DFT results

Crystal; System; Theory; Refractive index at 589 nm with excitons
baddeleyite-type TaNO; ε_biax = +1.6% in the (010) plane; HSE06+BSE; 2.957